{"formula": "Ti2CoRh", "sg": "P4/mmm", "xc": "DFT (r2SCAN)", "σ_abs/V for a small spherical nanoparticle in water at λ = 400–700 nm [μm²/μm³]": 10, "σ_abs/V for a small spherical nanoparticle in water at λ = 700–1350 nm [μm²/μm³]": 5.2}
{"formula": "YbAgSe2", "sg": "P212121", "xc": "r²SCAN+rVV10", "volume [Å^3/atom]": 23.9}